Computed values

VCaCs₂Br₆ [R3̄m] | r2SCAN+U+rVV10 shifted to the HSE06 gap | long-wavelength limit of the optical refractive index n∞ 1.78 | electronic dielectric constant 3.16 | index of refraction n for 589 nm light 1.81 | Δn(λ → ∞) 0.011 | birefringence Δn at 589 nm 0.013 | Abbe value 37
Cd4TeSe2S [I-42m] | r2SCAN+rVV10 shifted to the HSE06 gap | long-wavelength limit of the optical refractive index n∞ 2.51 | electronic dielectric constant 6.29 | index of refraction n for 589 nm light 2.74 | Δn(λ → ∞) 0.005 | birefringence Δn at 589 nm 0.014 | direct-transition absorption onset at α = 1 × 10⁴ cm⁻¹ 1.63 eV
Na₂AlCO₇P [P2₁/m] | r2SCAN shifted to the HSE06 gap | long-wavelength limit of the optical refractive index n∞ 1.52 | electronic dielectric constant 2.31 | index of refraction n for 589 nm light 1.53 | Δn(λ → ∞) 0.081 | birefringence Δn at 589 nm 0.084 | Abbe value 80
CoSbO₂I [P2₁/m] | r2SCAN+U+rVV10 shifted to the HSE06 gap | long-wavelength limit of the optical refractive index n∞ 2.29 | electronic dielectric constant 5.25 | index of refraction n for 589 nm light 2.43 | Δn(λ → ∞) 0.162 | birefringence Δn at 589 nm 0.213 | direct-transition absorption onset at α = 1 × 10⁴ cm⁻¹ 2.90 eV
EuSrBr₂F₂ [P4mm] | r2SCAN+rVV10 shifted to the HSE06 gap | long-wavelength limit of the optical refractive index n∞ 1.78 | electronic dielectric constant 3.16 | index of refraction n for 589 nm light 1.81 | Δn(λ → ∞) 0.033 | birefringence Δn at 589 nm 0.037 | Abbe value 36
SnC₂O₄ [C2/c] | r2SCAN+rVV10 shifted to the HSE06 gap | long-wavelength limit of the optical refractive index n∞ 1.86 | electronic dielectric constant 3.45 | index of refraction n for 589 nm light 1.90 | Δn(λ → ∞) 0.134 | birefringence Δn at 589 nm 0.146 | Abbe value 25
YGeSbO₅ [Pbca] | r2SCAN shifted to the HSE06 gap | long-wavelength limit of the optical refractive index n∞ 1.99 | electronic dielectric constant 3.96 | index of refraction n for 589 nm light 2.04 | Δn(λ → ∞) 0.018 | birefringence Δn at 589 nm 0.021 | Abbe value 30
SrNbO2N [I4cm] | r2SCAN shifted to the HSE06 gap | long-wavelength limit of the optical refractive index n∞ 2.29 | electronic dielectric constant 5.23 | index of refraction n for 589 nm light 2.37 | Δn(λ → ∞) 0.281 | birefringence Δn at 589 nm 0.312 | Abbe value 21
CeNa₂I₆ [R3̄] | r2SCAN+rVV10 shifted to the HSE06 gap | long-wavelength limit of the optical refractive index n∞ 2.12 | electronic dielectric constant 4.48 | index of refraction n for 589 nm light 2.48 | Δn(λ → ∞) 0.022 | birefringence Δn at 589 nm 0.047 | direct-transition absorption onset at α = 1 × 10⁴ cm⁻¹ 2.27 eV
ZnLi₄TeO₆ [C2] | r2SCAN shifted to the HSE06 gap | long-wavelength limit of the optical refractive index n∞ 1.80 | electronic dielectric constant 3.23 | index of refraction n for 589 nm light 1.82 | Δn(λ → ∞) 0.022 | birefringence Δn at 589 nm 0.023 | Abbe value 52
C₁₈H₁₀F₁₂I₂N₂ [P1̄] | r2SCAN+rVV10 shifted to the HSE06 gap | long-wavelength limit of the optical refractive index n∞ 1.80 | electronic dielectric constant 3.23 | index of refraction n for 589 nm light 1.88 | Δn(λ → ∞) 0.527 | birefringence Δn at 589 nm 0.666 | Abbe value 11
SnNpKCl₆ [P3̄1c] | r2SCAN+rVV10 shifted to the HSE06 gap | long-wavelength limit of the optical refractive index n∞ 1.75 | electronic dielectric constant 3.06 | index of refraction n for 589 nm light 1.78 | Δn(λ → ∞) 0.072 | birefringence Δn at 589 nm 0.082 | Abbe value 32
SnCu₂Tl₂S₄ [Ibam] | r2SCAN shifted to the HSE06 gap | long-wavelength limit of the optical refractive index n∞ 2.87 | electronic dielectric constant 8.24 | index of refraction n for 589 nm light 3.52 | Δn(λ → ∞) 0.075 | birefringence Δn at 589 nm 0.491 | direct-transition absorption onset at α = 1 × 10⁴ cm⁻¹ 1.68 eV
Bi₂O₃ [P4₂/nmc] | r2SCAN shifted to the HSE06 gap | long-wavelength limit of the optical refractive index n∞ 2.37 | electronic dielectric constant 5.63 | index of refraction n for 589 nm light 2.50 | Δn(λ → ∞) 0.011 | birefringence Δn at 589 nm 0.016 | direct-transition absorption onset at α = 1 × 10⁴ cm⁻¹ 2.79 eV [measured: Bi2O3 (P21/c): refractive index 2.45 (at 589 nm)]
BiCsSiO₄ [P2₁/m] | r2SCAN shifted to the HSE06 gap | long-wavelength limit of the optical refractive index n∞ 1.80 | electronic dielectric constant 3.25 | index of refraction n for 589 nm light 1.84 | Δn(λ → ∞) 0.059 | birefringence Δn at 589 nm 0.066 | Abbe value 33
ZrCu₂Se₃ [P2₁/m] | r2SCAN+rVV10 shifted to the HSE06 gap | long-wavelength limit of the optical refractive index n∞ 3.10 | electronic dielectric constant 9.58 | index of refraction n for 589 nm light 3.23 | Δn(λ → ∞) 0.555 | birefringence Δn at 589 nm 0.935 | direct-transition absorption onset at α = 1 × 10⁴ cm⁻¹ 1.09 eV
MnSnF6 [R-3] | r2SCAN+U shifted to the HSE06 gap | long-wavelength limit of the optical refractive index n∞ 1.47 | electronic dielectric constant 2.15 | index of refraction n for 589 nm light 1.48 | Δn(λ → ∞) 0.007 | birefringence Δn at 589 nm 0.007 | Abbe value 52
Cd8Te7Se [F-43m] | r2SCAN+rVV10 shifted to the HSE06 gap | long-wavelength limit of the optical refractive index n∞ 2.66 | electronic dielectric constant 7.10 | index of refraction n for 589 nm light 2.91 | direct-transition absorption onset at α = 1 × 10⁴ cm⁻¹ 1.42 eV | computed absorption onset energy minus bandgap 0.03 eV | direct-transition absorption onset at α = 10 × 10⁴ cm⁻¹ 2.80 eV
K2ZrV2O8 [P-3] | r2SCAN shifted to the HSE06 gap | long-wavelength limit of the optical refractive index n∞ 1.81 | electronic dielectric constant 3.27 | index of refraction n for 589 nm light 1.85 | Δn(λ → ∞) 0.030 | birefringence Δn at 589 nm 0.032 | Abbe value 26
Al₂GaBiSe₆ [C2/c] | r2SCAN+rVV10 shifted to the HSE06 gap | long-wavelength limit of the optical refractive index n∞ 2.61 | electronic dielectric constant 6.82 | index of refraction n for 589 nm light 2.86 | Δn(λ → ∞) 0.170 | birefringence Δn at 589 nm 0.244 | direct-transition absorption onset at α = 1 × 10⁴ cm⁻¹ 2.69 eV
NpCaCsBr₆ [P3̄1c] | r2SCAN+rVV10 shifted to the HSE06 gap | long-wavelength limit of the optical refractive index n∞ 1.67 | electronic dielectric constant 2.78 | index of refraction n for 589 nm light 1.69 | Δn(λ → ∞) 0.022 | birefringence Δn at 589 nm 0.027 | Abbe value 38
NaO₄ [P4/mbm] | r2SCAN shifted to the HSE06 gap | long-wavelength limit of the optical refractive index n∞ 2.24 | electronic dielectric constant 5.01 | index of refraction n for 589 nm light 2.18 | Δn(λ → ∞) 1.224 | birefringence Δn at 589 nm 1.067 | direct-transition absorption onset at α = 1 × 10⁴ cm⁻¹ 1.45 eV
PbHCl₃ [P1̄] | r2SCAN shifted to the HSE06 gap with spin–orbit coupling | long-wavelength limit of the optical refractive index n∞ 1.93 | electronic dielectric constant 3.73 | index of refraction n for 589 nm light 2.00 | Δn(λ → ∞) 0.139 | birefringence Δn at 589 nm 0.155 | Abbe value 19
K2Dy2PaS6 [C2/m] | r2SCAN+rVV10 shifted to the HSE06 gap | long-wavelength limit of the optical refractive index n∞ 2.13 | electronic dielectric constant 4.52 | index of refraction n for 589 nm light 2.43 | Δn(λ → ∞) 0.188 | birefringence Δn at 589 nm 0.513 | direct-transition absorption onset at α = 1 × 10⁴ cm⁻¹ 1.98 eV
RbLaSnS4 [P21/m] | r2SCAN+rVV10 shifted to the HSE06 gap | long-wavelength limit of the optical refractive index n∞ 2.20 | electronic dielectric constant 4.85 | index of refraction n for 589 nm light 2.31 | Δn(λ → ∞) 0.095 | birefringence Δn at 589 nm 0.118 | Abbe value 15
CuCe₂RbS₄ [Cmcm] | r2SCAN+rVV10 shifted to the HSE06 gap | long-wavelength limit of the optical refractive index n∞ 2.26 | electronic dielectric constant 5.10 | index of refraction n for 589 nm light 2.39 | Δn(λ → ∞) 0.111 | birefringence Δn at 589 nm 0.134 | direct-transition absorption onset at α = 1 × 10⁴ cm⁻¹ 2.42 eV
K2Zr(OH)6 [R-3] | r2SCAN shifted to the HSE06 gap | long-wavelength limit of the optical refractive index n∞ 1.63 | electronic dielectric constant 2.67 | index of refraction n for 589 nm light 1.65 | Δn(λ → ∞) 0.019 | birefringence Δn at 589 nm 0.019 | Abbe value 54
PaDy₃K₃S₈ [R3̄m] | r2SCAN+rVV10 shifted to the HSE06 gap | long-wavelength limit of the optical refractive index n∞ 2.11 | electronic dielectric constant 4.44 | index of refraction n for 589 nm light 2.23 | Δn(λ → ∞) 0.145 | birefringence Δn at 589 nm 0.246 | direct-transition absorption onset at α = 1 × 10⁴ cm⁻¹ 2.01 eV
AgInHfTe3 [P21/m] | r2SCAN+rVV10 shifted to the HSE06 gap | long-wavelength limit of the optical refractive index n∞ 3.84 | electronic dielectric constant 14.8 | index of refraction n for 589 nm light 4.78 | Δn(λ → ∞) 0.505 | birefringence Δn at 589 nm 1.240 | direct-transition absorption onset at α = 1 × 10⁴ cm⁻¹ 0.65 eV
KAg2NbBr8 [P-1] | r2SCAN+rVV10 shifted to the HSE06 gap | long-wavelength limit of the optical refractive index n∞ 2.49 | electronic dielectric constant 6.21 | index of refraction n for 589 nm light 2.48 | Δn(λ → ∞) 0.340 | birefringence Δn at 589 nm 0.701 | direct-transition absorption onset at α = 1 × 10⁴ cm⁻¹ 0.95 eV
CuV₃P₆O₂₄ [R3] | r2SCAN shifted to the HSE06 gap | long-wavelength limit of the optical refractive index n∞ 2.24 | electronic dielectric constant 5.00 | index of refraction n for 589 nm light 2.56 | Δn(λ → ∞) 0.029 | birefringence Δn at 589 nm 0.019 | direct-transition absorption onset at α = 1 × 10⁴ cm⁻¹ 2.55 eV
AlCsP₂TeS₆ [C2] | r2SCAN+rVV10 shifted to the HSE06 gap | long-wavelength limit of the optical refractive index n∞ 2.27 | electronic dielectric constant 5.16 | index of refraction n for 589 nm light 2.42 | Δn(λ → ∞) 0.277 | birefringence Δn at 589 nm 0.386 | Abbe value 10